Cd on S's site in Cd4BeS5 (space group I-4) (site 8g at 0.08 0.82 0.79, in the growth that favours it most) was studied in r2SCAN with HSE06 band edges, where its formation energy with Fermi level in mid gap equals 1.39 eV.